NbPd₃ [Fmmm, no. 69] by OFR2 => volume of the conventional unit cell (16 atoms) 240.3 Å³, volume per atom 15.02 Å³
RuMoS₄Cl [P4/nmm, no. 129] by vdW-DF2 => cell volume 356.7 Å³, number of atoms in the cell 14
Cu₂BiAlSe₄ [I4̄2m, no. 121] by SevenNet-0 (machine-learned potential) => conventional cell volume (16 atoms) 401.4 Å³, volume per atom 25.09 Å³
HgTi2C [R-3m] by AM05 => unit cell volume (hexagonal axes) 171.0 Å³, number of formula units Z 3